{"compound": "MgI₂ (0001) (P3̄m1) with a CdSe (101̄0) (P6₃mc) overlayer", "method": "r2SCAN+rVV10", "interface separation energy [J/m2]": 0.208, "minimum atom–atom distance between film and substrate [Å]": 3.77, "interface dipole (ID) [eV]": 0.414}
{"compound": "BaMn2V2O8", "space_group": "I41/acd", "method": "HSE06", "computed min. direct gap [eV]": 3.54}
{"compound": "VTlF₈", "space_group": "#38", "system": "+2% uniaxial strain along [001], other dimensions held", "method": "WC", "me* [m0]": 0.49}
{"compound": "amorphous Te₀.₄₄Ge₀.₃₂As₀.₂₄", "method": "r2SCAN with HSE06's shift", "remark": "a learned potential made the glass", "RI at 1550 nm": 4.418}
{"compound": "PtPd₂ZnO₆", "space_group": "#65", "system": "at 300 K", "method": "r²SCAN", "grain-interior phonon thermal conductivity parallel to a at 100 nm grain size [W m⁻¹ K⁻¹]": 8.2, "phonon thermal conductivity in the b direction inside one 100 nm grain [W m⁻¹ K⁻¹]": 7.8, "intragrain lattice thermal conductivity along c for a grain size of 100 nm [W m⁻¹ K⁻¹]": 12}
{"compound": "MgYSn2", "space_group": "I4/mmm", "method": "PET-OMat-S (machine-learned potential)", "bulk modulus [GPa]": 54}
{"compound": "Cd4Se3S", "space_group": "Amm2", "method": "MACE-MPA-0 (machine-learned potential)", "V/N [A^3/atom]": 30.6}
{"compound": "GaHg₂AgS₄", "space_group": "#121", "system": "electrons as charge carriers", "method": "r2SCAN with spin–orbit coupling", "remark": "The undoped crystal's own electrons and holes change the coefficient by 10 μV/K or more up to 10¹⁸ per cm³ at 900 K, and the second set's often at heavier doping and lower temperature too. Those values hang on the gap, and on giving electrons and holes the same relaxation time. r2SCAN usually makes a gap too narrow. HSE06 gives these bands a gap of 1.20 eV", "highest power factor normalised by the relaxation time at 300 K [×10¹⁰ W/(m K² s)]": 1.1, "highest power factor normalised by the relaxation time at 600 K [×10¹⁰ W/(m K² s)]": 3.2, "highest power factor normalised by the relaxation time at 900 K [×10¹⁰ W/(m K² s)]": 5.8}
{"compound": "WTa₃", "space_group": "#223", "method": "r2SCAN+SOC", "V/N [A^3/atom]": 17.8}
{"compound": "PdY₆S₄", "space_group": "#63", "method": "r²SCAN", "net magnetization [T]": 0.026, "Fermi-level spin polarization [%]": -2}
{"compound": "Re3P4", "space_group": "C2/m", "method": "r²SCAN", "Im ε_inter at ħω = 0.5 eV": 30, "Im ε_inter at ħω = 0.75 eV": 18, "Im ε_inter at ħω = 1 eV": 13, "Im ε_inter at ħω = 1.25 eV": 12, "Im ε_inter at ħω = 1.5 eV": 13, "Im ε_inter at ħω = 2 eV": 15}
{"compound": "layered perovskite RuSr₂O₄", "system": "Y_Ru center, 1 in 5", "method": "PBEsol+DMFT", "largest long-lived d-shell local moment in the paramagnetic state [μ_B]": 1.299, "largest instantaneous d-shell moment m_inst [μ_B]": 1.951}
{"compound": "Zr4SiN2", "space_group": "Cmcm", "method": "r²SCAN", "SC transition temperature (mu star = 0.10) [K]": 3.9, "SC transition temperature (mu star = 0.16) [K]": 1.3}
{"compound": "Cu₂SrGeS₄", "space_group": "#5", "method": "r²SCAN", "vibrational free energy at 50 K [meV per atom]": 35, "vibrational free energy at 100 K [meV per atom]": 30, "vibrational free energy at 200 K [meV per atom]": 10, "vibrational free energy at 298 K [meV per atom]": -20, "vibrational free energy at 600 K [meV per atom]": -155, "vibrational free energy at 1000 K [meV per atom]": -392}
{"compound": "NiAg2Zn3", "space_group": "Cmmm", "method": "r²SCAN", "real part of the dielectric constant at a wavelength of 633 nm": -7.7, "imaginary part of the dielectric function at 633 nm": 8.0}
{"compound": "ZrSeS", "space_group": "#156", "method": "Boltzmann equation in r2SCAN+rVV10", "fraction of the phonon thermal conductivity carried by interband tunneling at 300 K (r2SCAN BTE) [%]": 1.00, "r2SCAN Boltzmann-transport lattice thermal conductivity anisotropy (highest/lowest direction) at 300 K": 3.98, "lattice contribution to the thermal conductivity along the least conducting axis at 300 K, calculated by solving the BTE with the r²SCAN functional [W m⁻¹ K⁻¹]": 3.15, "mean fractional phonon linewidth at T = 300 K from r²SCAN Boltzmann transport calculations [%]": 2.40, "mean phonon thermal conductivity κph at 300 K calculated using r2SCAN with van der Waals corrections [W m⁻¹ K⁻¹]": 9.4}